When NiAgCu$_{6}$ (space group Pmm2, no. 25) is calculated with PBEsol+DMFT, the Sommerfeld coefficient is 10.112 mJ/(mol K²). When Co2S (space group Cmcm) is calculated with PBEsol+DMFT, the Sommerfeld coefficient is 8.961 mJ/(mol K²). We ran PBEsol+DMFT on Ni2In (space group Cmcm) (-1.5% uniaxial strain along [100]) and found that its Sommerfeld coefficient is 6.816 mJ/(mol K²). When Hf$_{2}$NbRh$_{6}$Zn$_{3}$ (space group Immm, no. 71) (under uniaxial strain of -2.25% in the [010] direction) is calculated with PBEsol+DMFT, the Sommerfeld coefficient is 11.41 mJ/(mol K²). We ran PBEsol+DMFT on Ti$_{2}$VAu (space group P4$_{2}$/mmc, no. 131) and found that its Sommerfeld coefficient is 11.576 mJ/(mol K²). When CsVSe$_{2}$ (space group C2/c, no. 15) is calculated with PBEsol+DMFT, the Sommerfeld coefficient is 61.72 mJ/(mol K²). When a (100) film of Zr$_{2}$Ni$_{2}$Sb (film thickness ~10 Å, plane indexed on the ordered lattice, Cu replacing the outermost Ni atoms) is calculated with PBEsol+DMFT, the Sommerfeld coefficient is 7.345 mJ/(mol K²). We ran PBEsol+DMFT on the (001) surface plane of Ir$_{2}$NiGe$_{4}$ (space group C2/m, no. 12) (11.1 Å thick) and found that its Sommerfeld coefficient is 9.751 mJ/(mol K²). We ran PBEsol+DMFT on TiMoS$_{2}$Te$_{2}$ (space group P-6m2, no. 187) (lattice fixed to that of ZrMoS$_{2}$Te$_{2}$) and found that its Sommerfeld coefficient is 8.838 mJ/(mol K²). When MoSeTe (space group P-3m1, no. 164) (lattice fixed to that of ZrSeTe) is calculated with PBEsol+DMFT, the Sommerfeld coefficient is 8.226 mJ/(mol K²). When CoTeI (space group Pmmn, no. 59) (at p = 2 GPa) is calculated with PBEsol+DMFT, the Sommerfeld coefficient is 3.930 mJ/(mol K²). We ran PBEsol+DMFT on Mg$_{2}$VTaN$_{4}$ (space group P2/m, no. 10) (lattice fixed to that of Mg$_{2}$TiTaN$_{4}$) and found that its Sommerfeld coefficient is 45.696 mJ/(mol K²). When CaCo2Ge2 (space group I4/mmm) is calculated with PBEsol+DMFT, the Sommerfeld coefficient is 6.175 mJ/(mol K²). When Ti$_{2}$InN (space group P6$_{3}$/mmc, no. 194) is calculated with PBEsol+DMFT, the Sommerfeld coefficient is 7.408 mJ/(mol K²). When the (010) surface plane of MnP-type vanadium monosulfide (VS) (6.3 Å thick) is calculated with PBEsol+DMFT, the Sommerfeld coefficient is 11.204 mJ/(mol K²). We ran PBEsol+DMFT on the (110) surface plane of MoMn$_{2}$Al (space group P4/mmm, no. 123) (8.3 Å thick) and found that its Sommerfeld coefficient is 48.92 mJ/(mol K²).